Calculated properties

Ni3Ti2Mg in P4/mmm
functional: r2SCAN meta-GGA
unit cell volume: 82.70 Å³
number of formula units Z: 1

α-diniobium carbide in Pnma
functional: r2SCAN meta-GGA
unit cell volume: 168.8 Å³
number of formula units Z: 4

CuSiO3 (copper metasilicate) in R-3
functional: PET-OMat-S (machine-learned potential)
unit cell volume (hexagonal axes): 275.4 Å³
number of formula units Z: 6

Sn5GeSi6C4 in Fmm2
functional: r2SCAN meta-GGA
unit cell volume: 1198 Å³
number of formula units Z: 4